ZnH2SBr2 [Cmc2_1] by r2SCAN+rVV10 => density of states effective mass for electrons 0.62 mₑ, CB effective density of states at room temperature 1.2e+19 cm^-3, energy separation to the next conduction band 1.39 eV, m_h* 1.8 mₑ, hole DOS mass m_dh 6.1 mₑ, effective density of states in the valence band at room temperature 3.7e+20 cm^-3
BaEuZr2O6 [P4/mmm] by r²SCAN => density of states effective mass for electrons 0.69 mₑ, CB effective density of states at room temperature 1.4e+19 cm^-3, energy difference from the first conduction band to the next with the same spin 0.00 eV, E_CBM(opposite spin) − E_CBM 0.10 eV, hole DOS mass m_dh 43 mₑ, effective density of states in the valence band at room temperature 7.1e+21 cm^-3
Li3Mn2CrO6 [C2/m] by r2SCAN+U => density of states effective mass for electrons 4.3 mₑ, CB effective density of states at room temperature 2.2e+20 cm^-3, energy difference from the first conduction band to the next with the same spin 0.23 eV, m_h* 2.1 mₑ, hole DOS mass m_dh 3.7 mₑ, effective density of states in the valence band at room temperature 1.8e+20 cm^-3
Li2AgPS4 [Pmn2_1] by r²SCAN => density of states effective mass for electrons 3.0 mₑ, CB effective density of states at room temperature 1.3e+20 cm^-3, energy separation to the next conduction band 0.00 eV, m_h* 2.7 mₑ, hole DOS mass m_dh 4.8 mₑ, effective density of states in the valence band at room temperature 2.6e+20 cm^-3
Rb2HgBe2Br6 [P-1] by r2SCAN+rVV10 => density of states effective mass for electrons 3.4 mₑ, CB effective density of states at room temperature 1.6e+20 cm^-3, energy separation to the next conduction band 0.28 eV, m_h* 4.1 mₑ, hole DOS mass m_dh 4.0 mₑ, effective density of states in the valence band at room temperature 2e+20 cm^-3
AsSeCl [P3m1] by r2SCAN+rVV10 => density of states effective mass for electrons 0.37 mₑ, CB effective density of states at room temperature 5.6e+18 cm^-3, energy separation to the next conduction band 0.75 eV, m_h* 0.94 mₑ, hole DOS mass m_dh 2.6 mₑ, effective density of states in the valence band at room temperature 1e+20 cm^-3
NaMnGeF5 [C2/c] by r2SCAN+U => density of states effective mass for electrons 10 mₑ, CB effective density of states at room temperature 8.2e+20 cm^-3, energy difference from the first conduction band to the next with the same spin 0.62 eV, m_h* 10 mₑ, hole DOS mass m_dh 15 mₑ, effective density of states in the valence band at room temperature 1.4e+21 cm^-3
Ag(BF4)2 [C2/m] by r2SCAN+rVV10 => density of states effective mass for electrons 15 mₑ, CB effective density of states at room temperature 1.5e+21 cm^-3, hole DOS mass m_dh 21 mₑ, effective density of states in the valence band at room temperature 2.5e+21 cm^-3, VB1–VB2 splitting in the spin channel of the VBM 0.25 eV
Rb2ZnH4 [Pnma] by r²SCAN => density of states effective mass for electrons 1.4 mₑ, CB effective density of states at room temperature 4.4e+19 cm^-3, energy separation to the next conduction band 0.00 eV, m_h* 2.7 mₑ, hole DOS mass m_dh 5.3 mₑ, effective density of states in the valence band at room temperature 3e+20 cm^-3
LiYb(CO3)2 [C2/c] by r²SCAN => density of states effective mass for electrons 32 mₑ, CB effective density of states at room temperature 4.6e+21 cm^-3, m_h* 3.8 mₑ, hole DOS mass m_dh 3.6 mₑ, effective density of states in the valence band at room temperature 1.7e+20 cm^-3, VB1–VB2 splitting in the spin channel of the VBM 0.15 eV
Rb2Zn3(P2O7)2 [P2_1] by r²SCAN => density of states effective mass for electrons 0.52 mₑ, CB effective density of states at room temperature 9.3e+18 cm^-3, energy separation to the next conduction band 0.71 eV, m_h* 43 mₑ, hole DOS mass m_dh 13 mₑ, effective density of states in the valence band at room temperature 1.1e+21 cm^-3
Bi5Al3Cl12 [R-3c] by r2SCAN+rVV10 => density of states effective mass for electrons 8.1 mₑ, CB effective density of states at room temperature 5.8e+20 cm^-3, energy separation to the next conduction band 0.00 eV, m_h* 7.3 mₑ, hole DOS mass m_dh 9.4 mₑ, effective density of states in the valence band at room temperature 7.2e+20 cm^-3